DFT results

TaZn₁₂ in I4/mmm, tetragonal was studied in r2SCAN meta-GGA, where its bulk modulus equals 116 GPa.